Computed values

| Compound | Space group | Theory | Result |
|---|---|---|---|
| Ni5ZnB2 | #71 | DFT (r2SCAN) | B NQCC (absolute value) 0.294 MHz; highest-frequency B NQR line 0.150 MHz |
| Ti6GaGe | #187 | DFT (r2SCAN) | Ge NQCC (absolute value) 9.18 MHz; highest-frequency Ge NQR line 1.53 MHz |
| KCa12Si4O18(SO4)2F | #166 | DFT (r2SCAN) | S NQCC (absolute value) 1.64 MHz; highest-frequency S NQR line 0.821 MHz; electric field gradient Vzz at F -0.94 ×10²¹ V/m²; electric field gradient asymmetry η at the fluorine nucleus 0.00 |
| LuAlCO | #186 | DFT (r2SCAN) | O NQCC (absolute value) 1.26 MHz; highest-frequency O NQR line 0.377 MHz |
| ScPt5Ga | P4/mmm | DFT (r2SCAN) | Ga NQCC (absolute value) 1.38 MHz; highest-frequency Ga NQR line 0.692 MHz |
| LaMgSi | #12 | DFT (r2SCAN) | Mg NQCC (absolute value) 2.09 MHz; highest-frequency Mg NQR line 0.588 MHz; electric field gradient Vzz at Si 4.65 ×10²¹ V/m²; electric field gradient asymmetry η at the silicon nucleus 0.09 |
| Sr2ZrSnO6 | #14 | DFT (r2SCAN) | Zr NQCC (absolute value) 3.73 MHz; highest-frequency Zr NQR line 1.08 MHz; electric field gradient Vzz at Sn 0.77 ×10²¹ V/m²; electric field gradient asymmetry η at the tin nucleus 0.39 |
| Cu3InTiS4 | P21/m | DFT (r2SCAN) | Ti NQCC (absolute value) 12.7 MHz; highest-frequency Ti NQR line 2.72 MHz |